DFT results

According to r2SCAN+rVV10, a (511)-oriented InBiSe2 surface in C2/m, no. 12 (remark: perhaps lowered by a distortion) has a surface energy of 0.38 J/m^2.

According to r2SCAN+SOC, a (110)-oriented AuMoTi2 surface in P4/mmm, no. 123 (4.5 Å film) has a surface energy of 1.98 J/m^2.

At the HISS level, a (10-10)-oriented Bi2ZnLa6 surface in P-62m, no. 189 (22.4 Å film) (remark: doubtful: it includes the strain energy of another functional's geometry) shows a surface energy of 0.72 J/m^2.

At the r²SCAN level, a (21-3)-oriented Os4Re4Ge13 surface in C2/c, no. 15 shows a surface energy of 1.60 J/m^2.

According to GGA-PBEsol, a (110)-oriented AlRh2Sc3 surface in P4/mmm, no. 123 (9.1 Å film) has a surface energy of 1.62 J/m^2.

According to r2SCAN+rVV10, a (001)-oriented Bi15Po2O16Cl15 surface in P4mm, no. 99 has a surface energy of 0.17 J/m^2.

According to r2SCAN+U, a (001)-oriented orthorhombic FeTmO3 surface (terminated by O over 2 O and Tm) has a surface energy of 1.58 J/m^2.

At the r2SCAN+rVV10 level, the (211) surface of AgCuZnSnTe4 in I-4 shows a surface energy of 0.47 J/m^2.

At the r²SCAN level, the (211) surface of ScNi in Pnma (no spin) shows a surface energy of 1.56 J/m^2.

According to r²SCAN, a (10-12)-oriented AuCaP surface in P6_3/mmc, no. 194 (terminated by AuP over 2 Ca) has a surface energy of 0.79 J/m^2.

At the r2SCAN+rVV10 level, a (130)-oriented GaAgGe2Se6 surface in Cc, no. 9 shows a surface energy of 0.40 J/m^2.

According to r2SCAN+rVV10, a (001)-oriented V5Te4 surface in C2/m, no. 12 has a surface energy of 0.52 J/m^2.